First-principles data

- EuCuBi in P63/mmc, #194: r²SCAN+rVV10 Cu quadrupolar coupling constant CQ (absolute value) 29.3 MHz, Cu NQR frequency ν_NQR (highest line) 14.6 MHz, Bi-site Vzz -21.2 ×10²¹ V/m², quadrupole asymmetry parameter for bismuth 0.00, Bi quadrupolar coupling constant CQ (absolute value) 217 MHz, Bi NQR frequency ν_NQR (highest line) 36.1 MHz
- Ca2MgCu3 in P63/mmc: r2SCAN Mg quadrupolar coupling constant CQ (absolute value) 2.91 MHz, Mg NQR frequency ν_NQR (highest line) 0.873 MHz, Cu-site Vzz 2.60 ×10²¹ V/m², quadrupole asymmetry parameter for copper 0.92, Cu quadrupolar coupling constant CQ (absolute value) 13.8 MHz, Cu NQR frequency ν_NQR (highest line) 7.83 MHz